First-principles data

compound, symmetry, theory, remark, result
Cr2Pt5Al intermetallic, "Pbam, #55", r²SCAN, -, Drude plasma energy ħΩ_p 2.82 eV; √⟨v_F²⟩ 2.65 ×10⁵ m/s; product of electrical resistivity ρ and carrier mean free path λ 20.2 ×10⁻¹⁶ Ω m²; minimum unscreened plasma frequency 2.62 eV; plasma frequency along the direction where it is highest 2.99 eV; electrical resistivity times electron mean free path (ρ·λ) for transport along the best axis 18.5 ×10⁻¹⁶ Ω m²
Cd2OSe, Pnma, r2SCAN+rVV10, doubtful: the gap is so narrow that the bands may be crossed or inverted, calculated minimum vertical band gap 0.055 eV